formula & space group & theory & conventional cell volume [Å³] & number of atoms in the cell \\
\hline
ordered Mg$_{0.5}$Zn$_{0.5}$S & #33 & r²SCAN & 337.9 & 16 \\